Simulation summary

Crystal & Space group & Method & Remark & Result & observed \\
\hline
cubic Cu$_{3}$SbS$_{4}$ & P$\bar{4}$3m & r²SCAN & - & energy above hull 18 meV/atom; cohesive energy 3.56 eV/atom; states at Fermi level 0.21 per eV per atom; unenhanced Sommerfeld coefficient 3.92 mJ/(mol K²); density 4.72 g/cm³; formation energy with spin-orbit coupling -0.305 eV/atom & Cu3SbS4 (I-42m): formation enthalpy = -200 kJ/mol (298 K, EMF); Cu3SbS4 (famatinite, I-42m): density = 4.69 g/cm³ (299 K, X-ray cell volume) \\
Ba2IrZn3Sn4 & P-4m2 & r²SCAN & - & energy above hull 121 meV/atom; cohesive energy 3.27 eV/atom; states at Fermi level 0.52 per eV per atom; unenhanced Sommerfeld coefficient 12.2 mJ/(mol K²); density 7.55 g/cm³; formation energy with spin-orbit coupling -0.403 eV/atom & - \\
orthorhombic Ba$_{5}$B$_{3}$O$_{9}$CN & C222$_{1}$ & r²SCAN & - & isochoric heat capacity (50 K) 106 J/(mol K); isochoric heat capacity (100 K) 211 J/(mol K); isochoric heat capacity (200 K) 300 J/(mol K); isochoric heat capacity (298 K) 346 J/(mol K); isochoric heat capacity (600 K) 416 J/(mol K); isochoric heat capacity (1000 K) 448 J/(mol K) & - \\
hexagonal Ni$_{2}$NbAs$_{3}$ & P$\bar{6}$m2 & PET-MAD, harmonic, at constant volume, on a structure that the potential relaxed and DFT didn't & - & harmonic heat capacity at 298 K by a learned potential 140.4 J/(mol K) & - \\
Ti4C2AsSe & P-6m2 & PBEsol+DMFT & - & electronic heat capacity coefficient γ 8.944 mJ/(mol K²) & - \\
orthorhombic Ag$_{5}$SrSe$_{4}$ & Immm & r²SCAN & - & energy above hull 68 meV/atom; cohesive energy 3.13 eV/atom; states at Fermi level 0.49 per eV per atom; unenhanced Sommerfeld coefficient 11.6 mJ/(mol K²); density 6.48 g/cm³ & - \\
TiMn3Co4 & Im-3m & r²SCAN & - & energy above hull 6 meV/atom; cohesive energy 4.44 eV/atom; states at Fermi level 0.48 per eV per atom; unenhanced Sommerfeld coefficient 9.04 mJ/(mol K²); density 7.77 g/cm³ & - \\
hexagonal In$_{3}$Rh$_{2}$Zr$_{3}$ & P$\bar{6}$2m & PBEsol+DMFT & - & electronic heat capacity coefficient γ 7.984 mJ/(mol K²) & - \\
hexagonal Cu$_{2}$MgSr & P6$_{3}$/mmc & r²SCAN & - & energy above hull 55 meV/atom; cohesive energy 2.87 eV/atom; states at Fermi level 0.45 per eV per atom; unenhanced Sommerfeld coefficient 4.24 mJ/(mol K²); density 4.32 g/cm³ & - \\
Ge$_{37}$Sb$_{14}$Se$_{10}$Te$_{39}$ glass & - & r2SCAN+rVV10 & a learned potential made the glass & vibrational entropy at 300 K 5.46 k_B per atom; zero-point energy 21.2 meV/atom & - \\
amorphous Sb36Ge10Te54 & - & r2SCAN+rVV10 & a learned potential made the glass & vibrational entropy at 300 K 5.97 k_B per atom; zero-point energy 17.7 meV/atom & - \\
tetragonal AuCuHf & I4mm & r²SCAN & - & energy above hull 64 meV/atom; cohesive energy 4.93 eV/atom; states at Fermi level 0.32 per eV per atom; unenhanced Sommerfeld coefficient 2.25 mJ/(mol K²); density 14.57 g/cm³; formation energy with spin-orbit coupling -0.391 eV/atom & - \\